DFT results

## hexagonal TaMoIr$_{6}$ (P-6m2)
r²SCAN results
ω$_{p}$: 4.86 eV
v$_{F}$,rms: 5.54 ×10⁵ m/s
resistivity–mean free path product (ρλ): 12.3 ×10⁻¹⁶ Ω m²
lowest plasma frequency ω$_{p}$: 4.73 eV
Drude plasma energy (maximum over directions): 5.11 eV
product of bulk resistivity and mean free path (ρ$_{0λ}$) along the optimal axis: 11.1 ×10⁻¹⁶ Ω m²

## orthorhombic Ta$_{3}$W$_{13}$ (Amm2), [010] axis strained by +2%, remaining dimensions unchanged
EAM (force field) results
energy relative to the unstrained structure: 9.198 meV atom⁻¹
tension-positive uniaxial stress: 8.947 GPa

## tetragonal CuRuO$_{4}$ (I4$_{1}$/a)
r2SCAN+U+rVV10 results
Ru NQCC (absolute value): 51.4 MHz
highest Ru NQR frequency: 15.4 MHz
EFG V$_{zz}$ (O): 7.86 ×10²¹ V/m²
EFG asymmetry parameter η at the O site: 0.22
O NQCC (absolute value): 4.87 MHz
highest O NQR frequency: 1.45 MHz

## cubic Sr$_{3}$CdS$_{4}$ (Pm-3m)
DD-RSH-CAM results
theoretical minimum direct band gap: 1.284 eV

## rhombohedral Ti$_{5}$C$_{3}$P$_{2}$ (R-3m)
PET-OMAD-S (machine-learned potential) results
C$_{44}$: 186.5 GPa
ν$_{H}$: 0.230
longitudinal acoustic velocity (polycrystalline average): 8.765 km/s
transverse sound velocity v$_{t}$ of the polycrystalline aggregate: 5.188 km/s
θ$_{D}$ from elastic constants: 753.0 K

## tetragonal Y$_{5}$Ga$_{2}$Te (I4/mcm)
r²SCAN results
Y-site μ$_{spin}$ magnitude (incl. SOC): 0.26 Bohr magnetons
net spin magnetic moment including spin–orbit interaction: 3.00 μB per formula unit

## hexagonal Tb$_{3}$CuSnS$_{7}$ (P6$_{3}$), self-trapped electron polaron
r²SCAN results
self-trapping energy E$_{ST}$: 0.28 eV
level position below the CBM: 0.87 eV
lattice deformation energy: 0.59 eV

## Ag4Bi2O5 (Pnna), (001) surface, ending in Bi2O2 over Ag (out of AgO), O (out of AgO) and 2 O
r²SCAN results
perpendicular relaxation of the outermost bismuth atoms away from the slab's central plane: 0.03 Å
perpendicular relaxation of the outermost oxygen atoms away from the slab's central plane: -0.08 Å

## tetragonal LuCo (I4$_{1}$/amd)
r²SCAN results
bulk modulus B$_{0}$: 86 GPa

## hexagonal silicon ditelluride (P6$_{3}$mc)
r2SCAN+rVV10 results
formation energy from the elements: 0.04 eV/atom

## orthorhombic CaLaPt$_{2}$Zn$_{4}$ (Amm2)
r²SCAN results
partial DOS of Ca 3d states at E$_{F}$ per eV and Ca atom: 0.43
partial DOS of La 5d states at E$_{F}$ per eV and La atom: 0.98
partial DOS of La 4f states at E$_{F}$ per eV and La atom: 0.14
partial DOS of Pt 5d states at E$_{F}$ per eV and Pt atom: 0.17
partial DOS of Zn 3d states at E$_{F}$ per eV and Zn atom: 0.009

## tetragonal CoCrN$_{2}$ (I-42d)
r2SCAN + SOC results
Co orbital magnetic moment (spin quantization axis along c): 0.072 Bohr magnetons
Cr orbital magnetic moment (spin quantization axis along c): -0.017 Bohr magnetons
Co orbital moment for magnetization along the a axis: 0.068 Bohr magnetons
Cr orbital moment for magnetization along the a axis: -0.018 Bohr magnetons